Q: What does DFT-r2SCAN give for Ca6O5F in C2/m, no. 12?
A: The volume-specific absorption cross-section σ_abs/V of a small sphere in H₂O (400–700 nm) is 2.2 μm²/μm³ and the volume-specific absorption cross-section σ_abs/V of a small sphere in H₂O (700–1350 nm) is 43 μm²/μm³.